Q: What does r²SCAN give for hexagonal Zn₅Ba in No. 191?
A: The energy above hull is 80 meV/atom, the cohesive energy is 1.75 eV/atom, the states at Fermi level is 0.42 per eV per atom, the unenhanced Sommerfeld coefficient is 5.88 mJ/(mol K²) and the density is 6.54 g/cm³.

Task: estimate the r²SCAN result for orthorhombic AuLaGe₃ in No. 63.
Answer: energy above hull 119 meV/atom, cohesive energy 4.27 eV/atom, states at Fermi level 0.37 per eV per atom, unenhanced Sommerfeld coefficient 4.40 mJ/(mol K²), density 8.60 g/cm³ and formation energy with spin-orbit coupling -0.480 eV/atom

Q: What does PBEsol+DMFT give for tetragonal CoIr₅ in No. 123?
A: The electronic heat capacity coefficient γ is 27.012 mJ/(mol K²).

Task: estimate the r²SCAN result for orthorhombic Rh₂NiSr₂ in No. 64.
Answer: energy above hull 11 meV/atom, cohesive energy 4.02 eV/atom, states at Fermi level 0.50 per eV per atom, unenhanced Sommerfeld coefficient 5.85 mJ/(mol K²) and density 6.68 g/cm³

Q: What does r²SCAN give for trigonal BaBPO₅ in No. 154?
A: The isochoric heat capacity (50 K) is 24.8 J/(mol K), the isochoric heat capacity (100 K) is 53.6 J/(mol K), the isochoric heat capacity (200 K) is 93.6 J/(mol K), the isochoric heat capacity (298 K) is 122.4 J/(mol K), the isochoric heat capacity (600 K) is 168.0 J/(mol K) and the isochoric heat capacity (1000 K) is 186.4 J/(mol K).

Q: What does r2SCAN+rVV10 give for monoclinic Nb₂LiCl₆ in No. 12?
A: The energy above hull is 25 meV/atom, the cohesive energy is 4.27 eV/atom, the states at Fermi level is 0.06 per eV per atom, the unenhanced Sommerfeld coefficient is 1.26 mJ/(mol K²) and the density is 3.58 g/cm³.

Q: What does r²SCAN give for hexagonal Ni₁₂Tb₂As₇ in No. 174?
A: The energy above hull is 0.0 meV/atom, the states at Fermi level is 0.51 per eV per atom, the unenhanced Sommerfeld coefficient is 25.2 mJ/(mol K²) and the density is 9.02 g/cm³.

Task: estimate the PBEsol+DMFT result for trigonal Bi₂TiZr₃P₂ in No. 156.
Answer: electronic heat capacity coefficient γ 5.640 mJ/(mol K²)

Task: estimate the r²SCAN result for ScCuGa2 in Pnma.
Answer: energy above hull 0.0 meV/atom, cohesive energy 3.91 eV/atom, states at Fermi level 0.36 per eV per atom, unenhanced Sommerfeld coefficient 3.44 mJ/(mol K²) and density 6.47 g/cm³

Q: What does PBEsol+DMFT give for orthorhombic AlMo in No. 65?
A: The electronic heat capacity coefficient γ is 2.942 mJ/(mol K²).

Q: What does PBEsol+DMFT give for monoclinic RhCu₂Ir₂ in No. 12?
A: The electronic heat capacity coefficient γ is 11.420 mJ/(mol K²).

Task: estimate the r²SCAN result for CaLa2Ni9 in R3m.
Answer: energy above hull 4 meV/atom, cohesive energy 4.54 eV/atom, states at Fermi level 0.64 per eV per atom, unenhanced Sommerfeld coefficient 18.2 mJ/(mol K²) and density 7.93 g/cm³